copper tetracyanonickelate (Cmcm, #63) by r²SCAN+rVV10 shifted to the HSE06 gap => onset of direct absorption at 1 per μm 3.86 eV, theoretical onset above band gap 0.03 eV, onset of direct absorption at 10 per μm 4.90 eV, direct absorption at 589 nm 0.00 per μm, efficiency of an ideal solar cell 0.5 μm thick by direct absorption 0.1 %
CuInHfTe3 (Pnma) by r²SCAN+rVV10 => mean Bader charge (Cu) 0.15 e, mean Bader charge (In) 0.60 e, mean Bader charge (Hf) 1.79 e, mean Bader charge (Te) -0.85 e
RuS3Cl8 (P-1, #2) by r²SCAN+rVV10 => mean electron mass 3.00 electron masses
La2RuIr3 (P6_3/mmc, #194) by PET-OMat-S (machine-learned potential) => bulk modulus 159 GPa
a-GaGeSbTe (atomic ratio Ga:Ge:Sb:Te = 6:13:28:53) by r²SCAN with HSE06's shift (remark: a learned potential made the glass; this method failed a lab check: Tauc gap, between like materials) => theoretical Tauc gap 0.512 eV
Al(TeO3)F (P2_1/c, #14) by r2SCAN meta-GGA => static permittivity 9.7
SrZrGeO5 (C2/c), electrons by HSE06 + spin-orbit coupling => highest power factor over relaxation time (300 K) 2.9 ×10¹⁰ W/(m K² s), highest power factor over relaxation time (600 K) 7.7 ×10¹⁰ W/(m K² s), highest power factor over relaxation time (900 K) 13 ×10¹⁰ W/(m K² s)
Al0.1875Ga0.8125Sb/InAs0.8125Sb0.1875 heterojunction (substrate: GaSb(001)) by HSE06 + spin-orbit coupling => electron barrier from the first layer into the second -0.977 eV, hole barrier from the first layer into the second 0.288 eV, theoretical first layer's gap 0.800 eV, theoretical second layer's gap 0.111 eV
Sr4CaO5 (I4/m, #87), Li substituting for Sr (Li_Sr) by r²SCAN with HSE06 band edges (remark: further charges may be stable) => zero phonon line (electron capture at charge 0) 3.89 eV, relaxation energy (electron capture at charge 0) 0.92 eV, mean phonon energy (electron capture at charge 0) 43 meV, lower bound on the Huang Rhys factor (electron capture at charge 0) 21.2, classical barrier to nonradiative capture (electron capture at charge 0) 2.42 eV, emission peak if radiative (electron capture at charge 0) 2.98 eV
Cd2Si2PSbAs2 (C2, #5), -1% [010] uniaxial strain by HSE06 hybrid DFT => lowest optical phonon at the zone centre (negative if imaginary) 50.79 cm⁻¹
MgP2O6 (C2/c), Li on Mg's site, site 4c at 0.25 0.25 0 by HSE06 hybrid DFT (remark: further charges may be stable) => transition level above valence band (0/-1) 0.88 eV, transition level below conduction band (0/-1) 6.86 eV
Rb2AgHg2Cl8 (C2/m, #12) by r²SCAN+rVV10 => vibrational free energy (50 K) 22 meV/atom, vibrational free energy (100 K) 14 meV/atom, vibrational free energy (200 K) -16 meV/atom, vibrational free energy (298 K) -56 meV/atom, vibrational free energy (600 K) -224 meV/atom, vibrational free energy (1000 K) -506 meV/atom
Ti2AlC MAX phase (P63/mmc), dilute Pd solute by r2SCAN meta-GGA (remark: it replaces Al; with a chemical potential of -0.83 eV for the replaced atom) => heat of solution from its element -0.28 eV
TaO2 (I41/a) by r2SCAN meta-GGA => electron Frohlich coupling 0.699, electron polaron binding 40 meV, electron polaron mass 0.72 m_e, mean longitudinal polar phonon 57 meV
Cs2CaVCl6 (Fm-3m) by HSE06 hybrid DFT => theoretical band gap 4.26 eV
Ag2HgGeTe2S2 (C2), electrons by HSE06 + spin-orbit coupling => highest power factor over relaxation time (with a coefficient of at least 100 microvolt per K, 300 K) 1.3 ×10¹⁰ W/(m K² s), highest power factor over relaxation time (with a coefficient of at least 100 microvolt per K, 600 K) 4.0 ×10¹⁰ W/(m K² s)